{"formula": "Sc4NiGe8", "sg": "Pmm2", "xc": "DFT-PBEsol", "unit-cell volume (Z = 1) [Å³]": 224.5}
{"formula": "strontium chloride (SrCl2)", "sg": "I4_1/amd", "xc": "DFT-PBEsol", "unit-cell volume [Å³]": 436.4, "number of formula units Z": 4}
{"formula": "Sn2Zn3PtPd", "sg": "P6_3/mmc", "xc": "DFT (r2SCAN)", "unit-cell volume (14 atoms) [Å³]": 254.0, "volume per atom [Å³]": 18.14}
{"formula": "ZnSrAsF", "sg": "P4/nmm", "xc": "hybrid DFT (HSE06)", "unit-cell volume [Å³]": 155.5, "number of formula units Z": 2, "volume per atom [Å³]": 19.44}
{"formula": "Sr2CdI6", "sg": "P-31m", "xc": "rVV10", "unit-cell volume (9 atoms) [Å³]": 380.3}
{"formula": "Cd3(BO3)As", "sg": "R3c", "xc": "DFT (r2SCAN)", "unit-cell volume (hexagonal axes, 48 atoms) [Å³]": 738.2, "volume per atom [Å³]": 15.38}
{"formula": "Zn2Al2SiGeO8F2", "sg": "C2", "xc": "DFT-PBEsol", "unit-cell volume [Å³]": 327.8, "number of formula units Z": 2}
{"formula": "InGaCuO4", "sg": "Cm", "xc": "SevenNet-l3i5 (machine-learned potential)", "unit-cell volume [Å³]": 167.5, "number of atoms in the cell": 14}
{"formula": "Hf2UN4", "sg": "Cmcm", "xc": "DFT (r2SCAN)", "unit-cell volume [Å³]": 353.1, "number of atoms in the cell": 28}
{"formula": "Bi3In4", "sg": "R-3", "xc": "r²SCAN+rVV10", "unit-cell volume (hexagonal axes, Z = 6) [Å³]": 1242}
{"formula": "NbZrPbBaO6", "sg": "I4/mmm", "xc": "MACE-MPA-0 (machine-learned potential)", "unit-cell volume [Å³]": 585.5, "number of atoms in the cell": 40}
{"formula": "Cd4SSe3", "sg": "P3m1", "xc": "PET-OMat-S (machine-learned potential)", "unit-cell volume [Å³]": 231.5, "number of formula units Z": 1}
{"formula": "Tl2ClI", "sg": "Amm2", "xc": "rev-vdW-DF2", "unit-cell volume (8 atoms) [Å³]": 283.9, "volume per atom [Å³]": 35.49}
{"formula": "RbLuHfO4", "sg": "P2/m", "xc": "r²SCAN+rVV10", "unit-cell volume (Z = 1) [Å³]": 123.5}
{"formula": "CoFe3Mn2", "sg": "P4mm", "xc": "DFT (r2SCAN)", "unit-cell volume (Z = 1) [Å³]": 73.02}
{"formula": "GaSiAs", "sg": "Cmc2_1", "xc": "r²SCAN+rVV10", "unit-cell volume [Å³]": 520.1, "number of formula units Z": 8}